Simulation summary

- Mg<sub>3</sub>CuZn<sub>8</sub> (R3m, #160): r²SCAN energy above hull 54 meV/atom, cohesive energy 1.83 eV/atom, states at Fermi level 0.22 per eV per atom, unenhanced Sommerfeld coefficient 6.4 mJ/(mol K²), density 5.95 g/cm³
- Sc<sub>4</sub>NiAl (F-43m, #216): r²SCAN energy above hull 0.0 meV/atom, cohesive energy 4.43 eV/atom, states at Fermi level 0.82 per eV per atom, unenhanced Sommerfeld coefficient 11.52 mJ/(mol K²), density 3.63 g/cm³
- V<sub>4</sub>Mn<sub>5</sub>Ru (P4/mmm, #123): r²SCAN energy above hull 38 meV/atom, cohesive energy 4.30 eV/atom, states at Fermi level 0.65 per eV per atom, unenhanced Sommerfeld coefficient 15.4 mJ/(mol K²), density 7.20 g/cm³
- V<sub>6</sub>Mo<sub>5</sub>Ru (Immm, #71): r²SCAN energy above hull 0.0 meV/atom, cohesive energy 5.41 eV/atom, states at Fermi level 0.55 per eV per atom, unenhanced Sommerfeld coefficient 15.5 mJ/(mol K²), density 8.69 g/cm³